Computed values

r²SCAN run on Ti2Co3Ir3 (Pmmm) finished: second-order elastic constant C11 = 356 GPa, second-order elastic constant C12 = 144 GPa, second-order elastic constant C13 = 176 GPa, second-order elastic constant C22 = 307 GPa, second-order elastic constant C23 = 170 GPa, second-order elastic constant C33 = 327 GPa
r²SCAN run on Cu2C5NH4SBr (Pc) finished: second-order elastic constant C46 = -4.8 GPa
r²SCAN run on monoclinic Ge2 O7 Sr1 Ti1 (C2, no. 5) finished: second-order elastic constant C11 = 250 GPa, second-order elastic constant C12 = 74.9 GPa, second-order elastic constant C13 = 100 GPa, second-order elastic constant C22 = 146 GPa, second-order elastic constant C23 = 101 GPa, second-order elastic constant C33 = 210 GPa
r²SCAN run on MgGa2GeN4 (I-42m) finished: second-order elastic constant C11 = 267 GPa, second-order elastic constant C12 = 133 GPa, second-order elastic constant C13 = 148 GPa, second-order elastic constant C33 = 242 GPa, second-order elastic constant C44 = 152 GPa, second-order elastic constant C66 = 138 GPa